{"formula": "GaAl5P3As3", "sg": "P3m1", "xc": "PBEsol", "unit-cell volume (12 atoms) [Å³]": 259.2, "volume per atom [Å³]": 21.60}
{"formula": "ScB7N8", "sg": "Pmm2", "xc": "PBE+D3(BJ)", "unit-cell volume (Z = 1) [Å³]": 154.9}
{"formula": "Ta5Fe4Co", "sg": "P4/mmm", "xc": "PET-OMat-S (machine-learned potential)", "unit-cell volume [Å³]": 144.1, "number of atoms in the cell": 10, "volume per atom [Å³]": 14.41}
{"formula": "Y8Cu3Au3Zn2", "sg": "I4/mmm", "xc": "PBEsol", "unit-cell volume [Å³]": 686.4, "number of formula units Z": 2, "volume per atom [Å³]": 21.45}
{"formula": "CoPt2Cu", "sg": "C2/m", "xc": "HSE06", "unit-cell volume [Å³]": 111.3, "number of atoms in the cell": 8}
{"formula": "RbNbTeO6", "sg": "Imma", "xc": "r²SCAN", "unit-cell volume [Å³]": 545.8, "number of atoms in the cell": 36}
{"formula": "CdSeS", "sg": "P213", "xc": "r²SCAN", "unit-cell volume (12 atoms) [Å³]": 276.5}
{"formula": "Ba2Ag2S2Se", "sg": "C2/m", "xc": "PBEsol", "unit-cell volume (Z = 2) [Å³]": 381.4}
{"formula": "Pb3SnTe4", "sg": "R-3m", "xc": "r²SCAN", "unit-cell volume (hexagonal axes) [Å³]": 821.9, "number of formula units Z": 3, "volume per atom [Å³]": 34.25}
{"formula": "BN", "sg": "P-6m2", "xc": "GFN1-xTB (tight binding)", "unit-cell volume (Z = 2) [Å³]": 37.02}
{"formula": "ordered Hf2In0.5Ga0.5C", "sg": "C2/m", "xc": "PBEsol", "unit-cell volume [Å³]": 530.7, "number of atoms in the cell": 32}
{"formula": "Li2MgGe", "sg": "F-43m", "xc": "PBE", "unit-cell volume [Å³]": 268.2, "number of formula units Z": 4}
{"formula": "NaIr5Zn2Al2As", "sg": "P4/nmm", "xc": "r²SCAN", "unit-cell volume (22 atoms) [Å³]": 339.0}
{"formula": "Pd8B", "sg": "Fm-3m", "xc": "r²SCAN", "unit-cell volume (Z = 4) [Å³]": 515.2, "volume per atom [Å³]": 14.31}
{"formula": "W2SiC", "sg": "Imm2", "xc": "r²SCAN", "unit-cell volume [Å³]": 102.2, "number of atoms in the cell": 8}
{"formula": "AcRh3B2", "sg": "P6/mmm", "xc": "r²SCAN", "unit-cell volume (Z = 1) [Å³]": 84.96}